Q: What does r2SCAN meta-GGA give for Ba2Mg6ZnGa (space group R-3m)?
A: The resistivity × MFP, worst axis is 55.5 ×10⁻¹⁶ Ω m².

Task: estimate the r2SCAN meta-GGA result for Y₃PdPt₂InSn₂ (space group Amm2).
Answer: wavelength of the dip in reflectivity 480 nm and reflectivity at the dip 44 %

Q: What does r2SCAN+U give for Cs3Tl2NpF9 (space group P-3m1)?
A: The absolute value of the spin moment μS at the Np site (SOC included) is 2.45 Bohr magnetons and the total spin moment (SOC included) is 2.87 μB per formula unit.

Task: estimate the HSE06 hybrid DFT result for the (0001) surface plane of rucklidgeite (PbBi₂Te₄) (terminated by Te over Bi, from the bulk band edges).
Answer: surface ionisation energy 5.2 eV